DFT results

orthorhombic O3PRb [#63] was studied in DFT (r2SCAN), where its unit-cell volume equals 374.8 Å³, its number of formula units Z equals 4 and its volume per atom equals 18.74 Å³.
Within r²SCAN+D3(BJ)-ATM, triclinic AlMgSeTe3Tl [#1] is found to have a unit-cell volume of 225.5 Å³ and a number of formula units Z of 1.
Within PW91, monoclinic MoW2Zr [#10] is found to have a cell volume of 68.51 Å³, a number of atoms in the cell of 4 and a volume per atom of 17.13 Å³.
Within SCAN0, LiPbBr3 [Pm-3m] is found to have a unit-cell volume (Z = 1) of 201.8 Å³ and a volume per atom of 40.35 Å³.
monoclinic BrClO4Sb2Sr2 [#6] was studied in DFT (PBEsol), where its cell volume V (10 atoms) equals 214.0 Å³ and its volume per atom equals 21.40 Å³.
CNb2Sb MAX phase [#194] was studied in DFT (r2SCAN), where its cell volume equals 127.8 Å³ and its number of formula units Z equals 2.
RhRu3Ni2 [Pm] was studied in DFT (PBEsol) (remark: doubtful: it relaxed to a cell whose proportions differ from the given one's by over 8%), where its volume of the unit cell equals 75.14 Å³, its number of atoms in the cell equals 6 and its volume per atom equals 12.52 Å³.
tetragonal NaSiSrTe [#81] was studied in r²SCAN+rVV10, where its unit cell volume (16 atoms) equals 513.8 Å³ and its volume per atom equals 32.11 Å³.
Hf2TcIn [P4/mmm] was studied in r²SCAN+rVV10, where its volume of the conventional unit cell equals 76.60 Å³ and its number of atoms in the cell equals 4.
Within DFT (r2SCAN), Sn3Pb5O8 [Cm] is found to have a unit-cell volume (32 atoms) of 623.1 Å³ and a volume per atom of 19.47 Å³.
Within DFT (r2SCAN), rhombohedral AgPSi [#160] is found to have a unit cell volume (hexagonal axes) of 185.4 Å³, a number of formula units Z of 3 and a volume per atom of 20.60 Å³.
Within DFT (r2SCAN), chalcopyrite GeMgP2 is found to have a cell volume V of 352.5 Å³, a number of atoms in the cell of 16 and a volume per atom of 22.03 Å³.